C15H17ClN2 [P-1]
functional: r2SCAN+rVV10
electron band mass: 12.00 m0

SrTi₂O₅ [Cmcm]
functional: r²SCAN
electron band mass: 2.10 m0

C₂₀H₁₈O₈ [P1̄]
functional: r2SCAN+rVV10
electron band mass: 1.40 m0

C₁₀H₇ClN₂O₂ [P2₁]
functional: r2SCAN+rVV10
electron band mass: 3.50 m0